Calculated properties

With DFT-r2SCAN, we obtain for cubic MnCoPtSi (space group F-43m) a ρ of 10.75 g/cm3, an E_hull (compound itself excluded from the hull) of 110 meV/atom, a crystal binding energy relative to isolated atoms of 5.09 eV/atom and a density of states at the Fermi energy of 0.15 per eV per atom. With r2SCAN+D4, we obtain for triclinic WOF4 (space group P-1) a ρ of 5.37 g/cm3. In experiments on WOF4 (monoclinic, C2/m), the density is 5.07 g/cm³. Calculations on monoclinic Sr3MgSiP4 (space group C2) with DFT-r2SCAN yield a ρ of 3.20 g/cm3, an E_hull (compound itself excluded from the hull) of 50 meV/atom and a crystal binding energy relative to isolated atoms of 3.89 eV/atom. With DFT-r2SCAN, we obtain for rhombohedral ordered SiSb0.5As0.5 (space group R3m) a ρ of 3.96 g/cm3, an E_hull (compound itself excluded from the hull) of 107 meV/atom and a crystal binding energy relative to isolated atoms of 3.64 eV/atom. Calculations on Co3O4 (space group Fd-3m) with r2SCAN+U yield a ρ of 6.05 g/cm3. When it is measured, the density is 6.07 g/cm³ (288 to 298 K). Calculations on zincblende MgS with r2SCAN+rVV10 yield a ρ of 2.09 g/cm3, an E_hull (compound itself excluded from the hull) of 56 meV/atom and a crystal binding energy relative to isolated atoms of 4.08 eV/atom. When MgS (Fm-3m) is measured, the cohesive energy is 185 kcal/mol (six-coordinate structure). When MgS (NaCl type, Fm-3m) is measured, the density is 2.66 g/cm³. Calculations on hexagonal Na3TeF (space group P63/mmc) with DFT-r2SCAN yield a ρ of 3.49 g/cm3, an E_hull (compound itself excluded from the hull) of 3 meV/atom and a crystal binding energy relative to isolated atoms of 3.13 eV/atom. With r2SCAN+rVV10, we obtain for monoclinic Bi2PtO4 (space group C2/c) a ρ of 10.17 g/cm3, an E_hull (compound itself excluded from the hull) of 71 meV/atom and a crystal binding energy relative to isolated atoms of 4.29 eV/atom.